At the v2-sregTM level, the (110) surface plane of tetragonal MoWTa2 (P4mm, tetragonal) (6.8 Å slab) shows a work function of 4.8 eV. According to r²SCAN, the (20-21) surface plane of NiAs-type SnPt has a work function of 4.6 eV. At the r²SCAN+D4 level, the (021) surface plane of orthorhombic ScSe5 (Cmcm, orthorhombic) shows a work function of 5.1 eV. According to r²SCAN, the (10-10) surface of ScRu6P4 (P-6m2) (ending in half a plane of Ru over 2 P) has a work function of 4.4 eV. According to r²SCAN+rVV10, the (100) surface plane of tetragonal Pt3Co (I4/mmm, tetragonal) (5.7 Å slab) has a work function of 5.3 eV. According to r²SCAN, the (101) surface of BaRh2Ga2 (Fddd) has a work function of 3.5 eV. According to GGA-PBEsol, the (100) surface plane of tetragonal GaZnCuIr (I-4m2, tetragonal) (7.6 Å slab) has a work function of 4.6 eV. According to HSE, a (100)-oriented film of Ni3Ru4 (thickness ≈ 8 Å, indexed as {221} in the underlying cubic cell) has a work function of 4.6 eV. According to HSE, the (100) surface plane of orthorhombic In2Pd5Ge (Pbam, orthorhombic) (11.2 Å slab) has a work function of 4.4 eV. According to r²SCAN, the (110) surface plane of tetragonal ZrTe4 (P4/mcc, tetragonal) has a work function of 4.6 eV. At the GGA-PBEsol level, the (11-20) surface plane of hexagonal GaAuSc (P63/mmc, hexagonal) (6.6 Å slab) shows a work function of 4.5 eV. At the r²SCAN level, the (010) surface plane of orthorhombic V3GeC (Cmcm, orthorhombic) (outermost layer a half-occupied layer of Ge, subsurface Ge) shows a work function of 5.1 eV.